Simulation summary

crystal & symmetry & method & remark & result \\
\hline
Be2GeSiN4 & I-4, #82 & r2SCAN meta-GGA & - & mass density 4.15 g cm⁻³; decomposition energy ΔEd (compound minus competing phases) 7 meV atom⁻¹; cohesive energy per atom 5.49 eV per atom \\
NiTiSiO5 & Pnma, #62 & r2SCAN meta-GGA & - & mass density 4.05 g cm⁻³; decomposition energy ΔEd (compound minus competing phases) -3 meV atom⁻¹; cohesive energy per atom 6.21 eV per atom \\
AgAsSe2 & P4mm & r2SCAN meta-GGA & - & mass density 6.25 g cm⁻³ \\
La4AsS7 & P-4m2, #115 & GGA-PBEsol & - & mass density 5.382 g cm⁻³; mean NN distance 2.870 Å; cell parameter a 3.974 Å; c 16.70 Å; S-site bond distance averaged over the first neighbor shell 2.921 Å \\
YTi15O24 & P1, #1 & r²SCAN+U & - & mass density 4.38 g cm⁻³; decomposition energy ΔEd (compound minus competing phases) 13 meV atom⁻¹ \\
Co0.45Fe0.2B0.35 metallic glass & - & r2SCAN meta-GGA & a learned potential made the glass & ρ 7.60 g cm⁻³ \\
ScNiGa & Pnma, #62 & r2SCAN meta-GGA & - & mass density 6.18 g cm⁻³; decomposition energy ΔEd (compound minus competing phases) -27 meV atom⁻¹; cohesive energy per atom 4.52 eV per atom; Fermi-level density of states 0.59 per eV per atom \\
GdV2O4 & I41/amd, #141 & r2SCAN meta-GGA & - & mass density 6.71 g cm⁻³; decomposition energy ΔEd (compound minus competing phases) 50 meV atom⁻¹; cohesive energy per atom 6.45 eV per atom \\